Calculated properties

C6H8N2O6 in P-1
functional: r²SCAN+rVV10
N 2p PDOS per atom integrated over occupied states: 3.5
centroid of the occupied N 2p PDOS (E_VBM = 0): -3.45 eV

CsK2CdBr5 in I4/mcm
functional: r²SCAN+rVV10
Cs 5p PDOS per atom integrated over occupied states: 6.0
centroid of the occupied Cs 5p PDOS (E_VBM = 0): -6.88 eV
K 3p PDOS per atom integrated over occupied states: 6.0
centroid of the occupied K 3p PDOS (E_VBM = 0): -12.44 eV
Cd 4d PDOS per atom integrated over occupied states: 10
centroid of the occupied Cd 4d PDOS (E_VBM = 0): -7.74 eV

LiTl2SrBr5 in Cmc21
functional: r²SCAN+rVV10
Tl 6s PDOS per atom integrated over occupied states: 2.0
centroid of the occupied Tl 6s PDOS (E_VBM = 0): -3.52 eV
Tl 6p PDOS per atom integrated over occupied states: 0.8
Br 4p PDOS per atom integrated over occupied states: 5.6
centroid of the occupied Br 4p PDOS (E_VBM = 0): -1.85 eV

ZrNi2Si2 in I4/mmm
functional: r²SCAN
Zr 4d PDOS per atom integrated over occupied states: 3.2
EF-referenced center of mass of the occupied Zr 4d partial DOS: -2.66 eV
Ni 3d PDOS per atom integrated over occupied states: 8.9
EF-referenced center of mass of the occupied Ni 3d partial DOS: -2.51 eV
Si 3p PDOS per atom integrated over occupied states: 3.1
EF-referenced center of mass of the occupied Si 3p partial DOS: -4.19 eV